compound & symmetry & system & method & remark & result \\
\hline
Sr2Pd6As3 & P-62m & - & r2SCAN & - & nearest-neighbour Pd–As distance 2.50 angstrom; nearest-neighbour Sr–Pd distance 3.07 angstrom \\
LiTlSSe & I212121 & - & PBEsol & doubtful & static dielectric constant ε$_0$ 12.6 \\
Ga2Al4P3Sb3 & P-4m2 & - & r2SCAN & - & wavenumber of the lowest-lying optical phonon at the Brillouin zone centre (negative if imaginary) 52.66 1/cm; average κ$_L$ at 300 K 26.46 W/(m·K); lattice contribution to the thermal conductivity normal to the c axis at 300 K 31.95 W/(m·K); lattice contribution to the c-axis thermal conductivity at 300 K 15.48 W/(m·K); directionally averaged lattice thermal conductivity at 300 K without isotope scattering 27.18 W/(m·K) \\
Ga$_4$PtIr$_3$La$_2$ & P$\bar{4}$m2 & - & r2SCAN & - & L* (CIELAB colour) 77; CIELAB red-green coordinate a* -3; CIELAB b* -2; C* 3 \\
GaSiAsSe & P3m1 & - & r²SCAN+rVV10 shifted to the HSE06 gap & - & computed absorption edge offset above E$_g$ 0.95 eV; direct absorption onset at α = 10 μm⁻¹ 2.90 eV; direct contribution to the absorption coefficient at 589 nm 0.63 per μm; ideal solar cell efficiency for a 0.5 μm thick absorber with direct absorption only 12.1 % \\
Nb2PtAl3 & P63/mmc & (11-20) surface & r2SCAN & - & surface formation energy 2.25 J/m² \\
La$_8$Sb$_3$PTe$_4$ & R$\bar{3}$m & - & r²SCAN+rVV10 & - & plasma frequency ω$_p$ 3.13 eV; r.m.s. Fermi speed 5.30 ×10⁵ m/s; λ × ρ$_0$ 28.2 ×10⁻¹⁶ Ω m²; plasma frequency along the direction where it is lowest 2.99 eV; ω$_p$,max 3.20 eV; ρλ along the most favorable axis 27.2 ×10⁻¹⁶ Ω m² \\
spodumene (AlLiSi$_2$O$_6$) & - & Li monovacancy, under the most favorable growth conditions for the defect & r²SCAN with HSE06 band edges & further charges may be stable & formation energy at the VBM for charge state 0 1.61 eV; formation energy at the VBM for charge state -1 3.35 eV \\